r2SCAN meta-GGA gives Na2CeTiS4 in P2/m a S 3p-band center vs. EF (occupied states) of -3.46 eV.

r²SCAN+rVV10 predicts that RbTlSb in C2/m has a Sb 5s-band center vs. EF (occupied states) of -8.87 eV, a Sb 5p electron count per atom (filled states) of 3.7 and a Sb 5p-band center vs. EF (occupied states) of -2.12 eV.